Calculated properties

At the r²SCAN+rVV10 level, AuSe₂Te₃Y₆ (C2/m) shows a number of 4d electrons per yttrium atom in filled states of 2.2, a normalized first moment of the occupied Y 4d projected density of states about E_F of -3.10 eV, a number of 5d electrons per gold atom in filled states of 9.4, a normalized first moment of the occupied Au 5d projected density of states about E_F of -5.40 eV, a number of 5s electrons per tellurium atom in filled states of 1.6 and a normalized first moment of the occupied Te 5s projected density of states about E_F of -12.65 eV.